DFT results

Compound; Space group; Functional; Remark; Result
H2CdGeO4; Pm; DFT (PBEsol); -; "unit cell volume 71.34 Å³; number of atoms in the cell 8"
NaTl2FeF6; Fm-3m; PBE+U; -; volume of the conventional unit cell (Z = 4) 642.0 Å³
NbWO5; Pmmm; PET-OMat-S (machine-learned potential); -; unit-cell volume (14 atoms) 200.8 Å³
PF5; P63/mmc; HSE06+D3; doubtful: two programs disagree under rVV10; "unit cell volume 164.6 Å³; number of formula units Z 2; volume per atom 13.71 Å³"
ordered Ge0.25Si0.75; P3m1; r2SCAN meta-GGA; -; "volume of the conventional unit cell 248.6 Å³; number of atoms in the cell 12; volume per atom 20.72 Å³"
LiRhVO4; Imma; r2SCAN meta-GGA; -; "volume of the conventional unit cell 285.0 Å³; number of formula units Z 4"
Ba2Hf2N3H3; P-4m2; DFT (PBE); -; "unit cell volume 152.1 Å³; number of atoms in the cell 10; volume per atom 15.21 Å³"
Na2TiWN4; I-4; HSE06 hybrid DFT; -; "cell volume V 236.2 Å³; number of formula units Z 2"
NaMgBN2; I-4m2; SevenNet-0 (machine-learned potential); -; "unit cell volume (10 atoms) 152.2 Å³; volume per atom 15.22 Å³"
cubic BAs; F-43m; WC; -; "volume of the conventional unit cell 111.6 Å³; number of atoms in the cell 8"
AgC2Sb; P1; r²SCAN+rVV10; -; volume of the conventional unit cell (72 atoms) 1201 Å³
Al6N5P; R3; r2SCAN meta-GGA; -; "volume of the unit cell (hexagonal axes) 422.3 Å³; number of atoms in the cell 36"
VCoNiSi3; R3m; DFT (PBEsol); -; unit-cell volume (hexagonal axes, 36 atoms) 463.6 Å³
Li3AuCl4; R3m; HSE06 hybrid DFT; -; "unit cell volume (hexagonal axes, 24 atoms) 526.5 Å³; volume per atom 21.94 Å³"
Ag2HgSiS3Te; Cm; r2SCAN meta-GGA; -; "unit cell volume (Z = 2) 388.5 Å³; volume per atom 24.28 Å³"
NaVI3; P63/mmc; r2SCAN meta-GGA; not the ground state; "unit cell volume 376.4 Å³; number of atoms in the cell 10; volume per atom 37.64 Å³"
Sn5Ge3Si4; P3m1; r2SCAN meta-GGA; -; "volume of the unit cell (12 atoms) 318.3 Å³; volume per atom 26.53 Å³"
Cu2Se; Cmcm; r2SCAN meta-GGA; -; "volume of the unit cell 214.0 Å³; number of atoms in the cell 12"
LuPt2Al3; P6/mmm; SOGGA; -; "unit cell volume 100.5 Å³; number of formula units Z 1; volume per atom 16.75 Å³"
Zr4NiZn3; P4/mmm; DFT (PBEsol); -; "cell volume V 138.7 Å³; number of formula units Z 1"
WSSe; P-6m2; PBE+D3(BJ); -; "unit cell volume (6 atoms) 111.3 Å³; volume per atom 18.55 Å³"
ordered In0.5Al0.5N; Cm; PET-OMAD-S (machine-learned potential); -; "volume of the unit cell 205.1 Å³; number of atoms in the cell 16"
V3MnPd12; P4/mmm; r2SCAN meta-GGA; -; "volume of the unit cell 234.6 Å³; number of formula units Z 1; volume per atom 14.66 Å³"
In2TeS4; I4/m; DFT (PBEsol); -; volume of the unit cell (Z = 2) 355.0 Å³
Sr2PdTiO6; R-3; r2SCAN meta-GGA; -; cell volume V (hexagonal axes, 90 atoms) 1129 Å³
Bi2PtO2S2; Cmcm; r²SCAN+D4; -; unit cell volume (Z = 4) 542.4 Å³
C15 NbCo2; Fd-3m; r2SCAN meta-GGA; -; "volume of the conventional unit cell 297.3 Å³; number of formula units Z 8"
Ti3Ta2MoB4; Amm2; r2SCAN meta-GGA; -; volume of the conventional unit cell (20 atoms) 235.8 Å³
Sb4O5Br2; P21/c; r²SCAN+rVV10; -; cell volume V (22 atoms) 451.7 Å³
Fe3V2P6O24Te; P1; r²SCAN+U; -; "volume of the unit cell 436.7 Å³; number of atoms in the cell 36"
Ba2Gd5Sb3Te4; I4/mmm; r2SCAN meta-GGA; -; conventional cell volume (Z = 2) 951.2 Å³
LaRu4P12; Im-3; revPBE+D3; -; "cell volume 506.6 Å³; number of formula units Z 2"